r2SCAN run on Sc3Nb6C8 [P-31m] finished: cell volume (34 atoms) = 418.5 Å³
PBEsol run on TiSiO4 [Pmc21] finished: cell volume (12 atoms) = 224.5 Å³, volume per atom = 18.70 Å³
r2SCAN run on Ba6PtS5 [C2/m] finished: cell volume (24 atoms) = 793.8 Å³
r2SCAN run on Sr2YNi9 [R-3m] finished: cell volume (hexagonal axes, 36 atoms) = 536.4 Å³